DFT results

According to PET-OMat-S+D3(BJ) (machine-learned potential), In₂GaScO₆ in R3, no. 146 has a volume of the unit cell (hexagonal axes, 30 atoms) of 357.1 Å³ and a volume per atom of 11.90 Å³.
At the r2SCAN level, Cu₆CdMg₃Si₂ in P3m1, no. 156 shows a volume of the conventional unit cell (12 atoms) of 169.2 Å³.
According to r2SCAN, Nb₃HfC₄ in Pm3̄m, no. 221 has a volume of the conventional unit cell (8 atoms) of 92.16 Å³.
According to PET-OMAD-S (machine-learned potential), In5GaN5As in P3m1 has a unit cell volume (12 atoms) of 197.4 Å³.
At the r2SCAN level, Sr2Fe3O3Se2 in Pbam shows a unit cell volume (20 atoms) of 316.4 Å³ and a volume per atom of 15.82 Å³.
According to HSE06, ZnPtZr in P6̄2m, no. 189 has a cell volume V of 156.4 Å³, a number of atoms in the cell of 9 and a volume per atom of 17.37 Å³.
According to PBE+D3(BJ), Ga3BAs3Sb in Cm has a unit cell volume of 351.0 Å³ and a number of atoms in the cell of 16.
According to r²SCAN+rVV10, RbOCN in Pbcm has a volume of the unit cell (16 atoms) of 280.8 Å³ and a volume per atom of 17.55 Å³.
According to r²SCAN+SOC, NbV₄Ge₄ in I4/m, no. 87 has a conventional cell volume of 275.1 Å³ and a number of atoms in the cell of 18.
According to r2SCAN, BaYCu2Pb2 in P-3m1 has a cell volume V of 158.6 Å³ and a number of atoms in the cell of 6.
According to PBEsol, InGa₅N₆ in R3, no. 146 has a volume of the unit cell (hexagonal axes) of 431.7 Å³, a number of formula units Z of 3 and a volume per atom of 11.99 Å³.
At the PBE level, PbHg3Zn2S6 in P3m1 shows a unit cell volume of 309.6 Å³, a number of formula units Z of 1 and a volume per atom of 25.80 Å³.
At the PET-OMat-S (machine-learned potential) level, AuBaGe in P6̄m2, no. 187 shows a volume of the unit cell of 86.51 Å³, a number of formula units Z of 1 and a volume per atom of 28.84 Å³.
According to r2SCAN, NbTaO₅ in Pmm2, no. 25 has a volume of the unit cell (14 atoms) of 195.0 Å³.
According to HSE06, Mg2CdN2 in I4/mmm has a unit-cell volume of 129.1 Å³ and a number of atoms in the cell of 10.
According to vdW-DF3-opt2, Cr3Si-type AlNb₃ has a conventional cell volume (8 atoms) of 137.8 Å³.
According to PET-OMAD-S (machine-learned potential), AgTaHf in P4/nmm, no. 129 has a unit cell volume (6 atoms) of 110.4 Å³.
According to MS0, Ga₅IrU in P4/mmm, no. 123 has a cell volume V (7 atoms) of 120.8 Å³.
According to r2SCAN, MoHf₃C₄ in I4/mmm, no. 139 has a unit-cell volume of 189.7 Å³ and a number of atoms in the cell of 16.
According to HSEsol, Hg₂₇OS₂₆ in F4̄3m, no. 216 has a volume of the conventional unit cell (Z = 4) of 5333 Å³ and a volume per atom of 24.69 Å³.
According to r²SCAN+rVV10, NbNiP2 in P-3m1 has a unit cell volume of 55.84 Å³ and a number of atoms in the cell of 4.
According to optB88-vdW, BaScPd2Ga2 in P-3m1 has a unit cell volume of 132.8 Å³ and a number of formula units Z of 1.
At the PBEsol level, Ge3As4 in P31c shows a unit-cell volume of 680.1 Å³ and a number of formula units Z of 4.
According to PBE, AlAgB₄C₄ in P2/m, no. 10 has a cell volume (Z = 1) of 96.87 Å³.